Calculated properties

With r2SCAN+SOC, we obtain for Ta4AlSi(100) in I422, No. 97 (12.4 Å slab) a work function of 3.80 eV.
Calculations on B diffusing interstitially in cadmium(II) telluride (charge state +3) with RPA+ on HSE06's orbitals (remark: this method missed its lab check) yield a migration barrier (in all three dimensions) of 1.09 eV.
With DFT (r2SCAN), we obtain for ZrVFe4 in F-43m, No. 216 a calculated band gap of 0.00 eV.
Calculations on Ca3CuZn8 in R3m, No. 160 with DFT (r2SCAN) yield a mean interband ε2 from 800 to 2500 nm of 53.
With revTPSS, we obtain for AgCu5P in P4/mmm a volume of 12.9 Å³ per atom.
With PET-MAD-S 1.6 (machine-learned potential), we obtain for ordered Mg0.75Hg0.25Se in P-43m, No. 215 (under biaxial strain of +0.8% in the (111) plane) an energy relative to the unstrained cell of 0.955 meV/atom and a mean in-plane stress, positive in tension of 0.694 GPa.
Calculations on EuUO3 in Pnma, No. 62 with r2SCAN+U yield a field gradient Vzz (Eu) of -14.3 ×10²¹ V/m², a field gradient's asymmetry (Eu) of 0.55, a quadrupole coupling size (Eu) of 313 MHz and a highest NQR line (Eu) of 89.2 MHz.
With hybrid DFT (HSE06), we obtain for ordered Si0.25Ge0.75 in R3m, No. 160 an energy of formation of 0.01 eV per atom.
Calculations on SrGa4O7 in C2/c (+1.6% uniaxial strain along [001]) with DFT (r2SCAN) (remark: without LO-TO splitting) yield a top optical phonon of 828 cm⁻¹.
With r2SCAN+rVV10, we obtain for C5FeO5 in C2/c, No. 15 a calculated smallest direct gap of 3.870 eV.
With DFT (r2SCAN), we obtain for a B2O3/GaSb gate stack (remark: a learned potential made the glass; this method failed its lab check) an insulator density of 1.553 g/cm³ and an insulator's optical permittivity of 1.930.
With r2SCAN+rVV10, we obtain for CuAl5Po8 in C2, No. 5 a states at Fermi level with spin-orbit coupling of 0.005 per eV per atom.